Formula  Space group  Theory  Remark  Result
Ta3Co2  I4/mmm  EAM (force field)  -  unit cell volume 151.8 Å³; number of formula units Z 2; volume per atom 15.18 Å³
B2NP  P-3m1  GFN1-xTB (tight binding)  -  unit cell volume 82.25 Å³; number of atoms in the cell 8
Pt2AuCuPd4  I4/mmm  PET-OMAD-S (machine-learned potential)  -  unit-cell volume 233.5 Å³; number of atoms in the cell 16
In5Ge  Cmmm  r2SCAN  -  conventional cell volume (12 atoms) 305.6 Å³
titanium dioxide  P4_2/nmc  PBEsol+U  -  unit cell volume 58.21 Å³; number of atoms in the cell 6
Sc4TaCd5  P4/mmm  HSE06  -  unit cell volume (10 atoms) 212.1 Å³
Mg3SSeTe  Cm  MACE-MPA-0 (machine-learned potential)  -  unit cell volume 335.2 Å³; number of formula units Z 2
Ag2Al3  P-3m1  PET-OMAD-S (machine-learned potential)  -  unit cell volume (5 atoms) 87.83 Å³
B11 TiCu  -  LDA  -  unit cell volume 53.52 Å³; number of atoms in the cell 4; volume per atom 13.38 Å³
silicon disulfide  C2  MACE-MPA-0 (machine-learned potential)  -  cell volume V (24 atoms) 643.6 Å³
Xe  Im-3m  PBEsol+D3(BJ)-ATM  -  volume of the conventional unit cell (2 atoms) 113.1 Å³; volume per atom 56.56 Å³
MoSTe  R3m  r2SCAN+D3(BJ)  -  cell volume (hexagonal axes, Z = 3) 191.2 Å³
antimony  Im-3m  LDA  -  unit cell volume (2 atoms) 51.96 Å³; volume per atom 25.98 Å³
Mg3Cu4Ge4  Immm  r2SCAN  -  unit cell volume 351.1 Å³; number of formula units Z 2
lead(II) oxide  Pmn2_1  LDA  doubtful  volume of the unit cell 70.56 Å³; number of atoms in the cell 4; volume per atom 17.64 Å³
Lu4ZrO4Se4  C2/m  MACE-MPA-0 (machine-learned potential)  -  unit cell volume (Z = 2) 492.4 Å³; volume per atom 18.94 Å³
Hf3Cu4Ge2  P-62m  PET-OMat-S (machine-learned potential)  -  volume of the conventional unit cell (9 atoms) 141.0 Å³
Ga5InAs6  P3m1  rev-vdW-DF2  -  unit-cell volume (12 atoms) 291.7 Å³
Nd2Co(SO4)2(TeO3)2  P-1  r2SCAN+U  -  cell volume 304.9 Å³; number of atoms in the cell 21
BaGe2As2  P4_2mc  HSE06  -  unit cell volume (20 atoms) 534.6 Å³; volume per atom 26.73 Å³
Ca2Pd6Al11  R-3m  r2SCAN  -  cell volume V (hexagonal axes, Z = 3) 955.3 Å³
Mg3Rh2PtIn3  P-62m  PBEsol  -  volume of the unit cell (9 atoms) 156.7 Å³
TaSi4C3Ge2  Cm  r2SCAN  -  cell volume 285.5 Å³; number of atoms in the cell 20
lead metasilicate  Amm2  r2SCAN  -  unit cell volume (10 atoms) 127.4 Å³; volume per atom 12.74 Å³